Simulation summary

Task: estimate the r2SCAN+rVV10 result for CsRb3Cl4 (space group Cmmm).
Answer: mean electron mass 0.43 m_e

Q: What does DFT (r2SCAN) give for CaMg2Se3 (space group Immm)?
A: The mean electron mass is 0.48 m_e.

Q: What does r2SCAN+rVV10 give for BaYAlSe4 (space group P21/m)?
A: The mean electron mass is 0.60 m_e.

Q: What does DFT (LDA) give for K2TaBiO6 (space group Fm-3m)?
A: The mean electron mass is 0.25 m_e.

Q: What does hybrid DFT (HSE06) give for MgBi2O4 (space group C2/m) (on the lattice of CdBi2O4) (remark: doubtful)?
A: The mean electron mass is 0.52 m_e.

Task: estimate the DFT (r2SCAN) result for SrPuO3 (strontium plutonate) (space group Imma).
Answer: mean electron mass 8.40 m_e

Task: estimate the DFT (r2SCAN) result for K2BaCr2O8 (space group R-3m).
Answer: mean electron mass 4.70 m_e

Q: What does DFT (r2SCAN) give for AgZnNbO4 (space group I-4) ((001)-plane biaxial strain: +0.75%)?
A: The mean electron mass is 0.61 m_e.

Task: estimate the hybrid DFT (HSE06) result for B6As5Sb (space group Pm) ((100)-plane biaxial strain: -3%).
Answer: mean electron mass 0.30 m_e

Q: What does DFT (r2SCAN) give for Cs2RbKV2O7 (space group C2/m)?
A: The mean electron mass is 5.00 m_e.

Q: What does r2SCAN+U+rVV10 give for RbAgFe2Cl8 (space group C2/m)?
A: The mean electron mass is 37.00 m_e.

Q: What does r2SCAN+rVV10 give for Ca5Po4Se (space group Immm)?
A: The mean electron mass is 0.41 m_e.

Q: What does sX-LDA give for Li2MgCdSb2 (space group P-4m2)?
A: The mean electron mass is 0.13 m_e.

Q: What does r2SCAN+rVV10 give for Rb2NdTbS4 (space group P2/m)?
A: The mean electron mass is 0.58 m_e.

Task: estimate the DFT (LDA) result for CaNb2O6 (calcium metaniobate) (space group C2/m).
Answer: mean electron mass 1.16 m_e

Task: estimate the hybrid DFT (HSE06) result for Li3TeS3F (space group R3m).
Answer: mean electron mass 0.45 m_e